Calculated properties

Zn11PtMg (C2/m) | r²SCAN | PDOS(EF) of platinum 5d orbitals per eV per atom of Pt 0.17 | PDOS(EF) of zinc 3d orbitals per eV per atom of Zn 0.008
AlInS3 (Cmc21), temperature: 300 K | r2SCAN+rVV10 | cubic-to-harmonic force ratio in percent at classical thermal displacements 16 | 4ph percentage of the scattering rate of heat-carrying modes 9 | percentage of κ_lat carried by phonon coherences 6
CrGeNbO6 (P42nm) | r2SCAN+U | valence-band separation Ev1 − Ev2 within the VBM spin channel 0.41 eV
strontium orthogermanate (Sr2GeO4) (Fddd), temperature: 600 K | r²SCAN | phonon thermal conductivity 2.6 W/m-K | isotope-pure lattice thermal conductivity (LTC) 2.6 W/m-K | lattice thermal conductivity at a crystallite size of 100 nm 2.2 W/m-K | thermal diffusivity α (lattice only) 1.1 mm²/s | isochoric heat capacity Cv 2.42 MJ/(m³ K) | heat-capacity-weighted anharmonic linewidth-to-frequency ratio in percent 6.2
Au3Li4F12 (Im-3) | HSE06 | computed Eg (one spin channel) 4.23 eV
GaLa2Si2 (Immm) | r²SCAN | PDOS(EF) of lanthanum 5d orbitals per eV per atom of La 0.87 | PDOS(EF) of lanthanum 4f orbitals per eV per atom of La 0.074 | PDOS(EF) of gallium 4s orbitals per eV per atom of Ga 0.086 | PDOS(EF) of gallium 4p orbitals per eV per atom of Ga 0.23 | PDOS(EF) of silicon 3p orbitals per eV per atom of Si 0.31
MnCr4V5 (P4/mmm) | r²SCAN | shortest V–Cr distance 2.54 Å | shortest V–Mn distance 2.55 Å
Hf3TiSi4 (Pm), (100) surface, ending in HfSi over HfSi and TiSi | r²SCAN | workfunction 3.7 eV
Al3PSb2 (P3m1), at a pressure of 1.5 GPa | PBEsol | atomic volume 25 A^3/atom
VTaB2 (Amm2) | r²SCAN | unscreened Drude plasma energy 3.98 eV | minimum unscreened ħω_p over polarizations 3.40 eV | position of the lowest plasmon resonance 23.81 eV | −Re(ε)/Im(ε) at a wavelength of 633 nm 0.04 | total solar absorptance of an opaque surface 43 % | VLT (10 nm film) 27 %
Sn4PtIr3La2 (P-4m2), neutral La-site vacancy, supercell of 30 atoms | r²SCAN | mean radial displacement of the defect's first coordination shell (positive outward) -0.009 Å | maximum displacement of a host atom from its unrelaxed position 0.119 Å
Zr3Ba4O10 (I4/mmm) | r²SCAN | theoretical density 6.10 g/cm^3 | signed distance to the hull of all other phases (positive above) 0 meV atom⁻¹ | cohesion energy 6.65 eV atom⁻¹
Pd3YSr2Sb4 (P-4m2) | r2SCAN+rVV10 | Drude plasma frequency 3.29 eV | rms electron group velocity at EF 4.63 ×10⁵ m/s | ρ0 × λ 26.2 ×10⁻¹⁶ Ω m² | ωp,min 1.19 eV | maximum plasma frequency 3.94 eV | resistivity scaling figure of merit ρλ for the best axis 19.4 ×10⁻¹⁶ Ω m²
GaAg2Ba (R-3m) | SevenNet-l3i5 (machine-learned potential) | min. optical phonon freq. at Γ (imag. as negative) 58.81 1/cm
CaBa2O3 (P-3m1), p-type conduction | r2SCAN + spin-orbit coupling | S (900 K, doping 1e+18 cm⁻³) 883 μV K⁻¹ | S (900 K, doping 1e+19 cm⁻³) 684 μV K⁻¹ | S (900 K, doping 1e+20 cm⁻³) 486 μV K⁻¹ | S (900 K, doping 1e+21 cm⁻³) 290 μV K⁻¹
tetragonal Si3Ge(112) [diamond structure (110)] on an orthorhombic Bi2SiO5(110) substrate | r2SCAN+rVV10 with HSE06 band edges | Ev(Si3Ge) - Ev(Bi2SiO5) 2.27 eV | Ec(Si3Ge) - Ec(Bi2SiO5) -0.640 eV
NbS2/single-layer ZrS2 junction | r2SCAN+rVV10 | work per unit area to rigidly separate the interface 0.259 J m-2 | interfacial spacing 3.244 Å | work function Φ of the contact 6.292 eV | ΔE_vac on adding the sheet -0.097 eV
Tl2HSBr (P21/m), -2% uniaxial strain along [100] | r²SCAN | min. optical phonon freq. at Γ (imag. as negative) 23.08 1/cm | ⟨ε∞⟩ 5.701 | long-wavelength index of refraction (isotropic average) 2.388
C14H10BrMnN2O3S (P-1) | r2SCAN+rVV10 | average Bader volume per N atom 11.7 Å^3 | average Bader volume per H atom 6.3 Å^3 | average Bader volume per Mn atom 8.3 Å^3 | average Bader volume per C atom 10.1 Å^3 | average Bader volume per O atom 19.5 Å^3 | average Bader volume per S atom 26.8 Å^3
Cm2GeBr2 (P-3m1) | r2SCAN+rVV10 | valence-band separation Ev1 − Ev2 within the VBM spin channel 0.01 eV
La3Ba2S6 (C2/m) | r2SCAN+rVV10 | interband contribution to ε2 at 0.5 eV 0.96 | interband contribution to ε2 at 0.75 eV 0.27 | interband contribution to ε2 at 1 eV 0.20 | interband contribution to ε2 at 1.25 eV 0.47 | interband contribution to ε2 at 1.5 eV 0.42 | interband contribution to ε2 at 2 eV 0.96
lithium hexahydridoplatinate(IV) (Li2PtH6) (Fm-3m), H-site vacancy | HSE06 | charge-state transition level (+/0) referenced to the VBM 2.62 eV | charge-state transition level (+/0) under the CBM 1.27 eV | charge-state transition level (0/−) referenced to the VBM 3.00 eV | charge-state transition level (0/−) under the CBM 0.89 eV
MoGd2LiO6 (C2/m) | r2SCAN+U | formation energy per atom -3.0 eV atom⁻¹
ordered Cs0.5K0.5Au2P (I-4m2) | HSE06 | computed minimum direct band gap 1.24 eV | computed Eg (with SOC) 1.08 eV | computed minimum direct band gap with spin-orbit coupling 1.08 eV
Y3AsTe2 (P-3m1) | HISS+SOC | min. optical phonon freq. at Γ (imag. as negative) 84.15 1/cm
ScHfNi (P4/nmm), on the lattice of YHfNi | PBEsol | N(E) within ~0.2 eV of EF 1.021 states/eV per atom | unscreened plasma energy averaged over polarisation directions 2.954 eV | bare in-plane plasma frequency ωp,ab 3.018 eV | ħω_p,c 2.823 eV | (ρλ)_avg over directions 15.13 10⁻¹⁶ Ω m² | product of resistivity and electron mean free path in the ab plane 15.15 10⁻¹⁶ Ω m²
Eu2F5 (C2/c) | r²SCAN | occupation n_5d per Eu atom 0.8 | centre of gravity of the occupied Eu 5d states with respect to the Fermi energy -6.15 eV | occupation n_4f per Eu atom 6.4 | centre of gravity of the occupied Eu 4f states with respect to the Fermi energy -0.71 eV | occupation n_2p per F atom 5.5 | centre of gravity of the occupied F 2p states with respect to the Fermi energy -5.53 eV
ordered Cd0.5Zn0.5Te (Cm) | r2SCAN+rVV10 | occupation n_5p per Te atom 5.1 | tellurium 5p band centre (filled states only, valence band top at zero) -2.27 eV
AgTi (Pm-3m), constrained to the TiRu lattice | r²SCAN | N(E) within ~0.2 eV of EF 0.658 states/eV per atom | Fermi velocity averaged over the Fermi surface 3.837 10⁵ m/s | spin polarisation near the Fermi level 5.41 % | elastic stiffness coefficient c11 263.5 GPa | elastic stiffness coefficient c12 266.3 GPa | elastic stiffness coefficient c44 118.5 GPa
Ac2CeRb3Te6 (C2/m) | r2SCAN+rVV10 | valence-band separation Ev1 − Ev2 within the VBM spin channel 0.82 eV | energy distance to the opposite-spin VBM 0.79 eV
C22H24N2O18 (P-1) | r2SCAN+rVV10 | average Bader volume per C atom 7.5 Å^3 | average Bader volume per H atom 3.1 Å^3 | average Bader volume per O atom 16.8 Å^3 | average Bader volume per N atom 13.3 Å^3
glassy InGeAsS (atomic ratio In:Ge:As:S = 6:23:20:51) | r2SCAN with HSE06's shift (remark: a learned potential made the glass) | refractive index at 1550 nm 2.636